Simulation summary

PBEsol, with HSE06's band energies gives rubidium terbium oxide (Rb5TbO4) [Pmmn] an acoustic phonon contribution to electron resistivity (to the nearest 5%) of 0.00 %, a momentum relaxation time τ_m of electrons of 9 fs, an electron mobility μ_e along the most favorable axis, from full electron–phonon matrix elements of 37 cm²/Vs, a thermopower magnitude at an electron density of 10¹⁸ cm⁻³ from the same model of 360 μV K⁻¹, an electron density-of-states effective mass (HSE06) of 0.45 m₀ and an n-type weighted mobility μ_n(m_d*/m_0)^(3/2) of 10 cm²/Vs.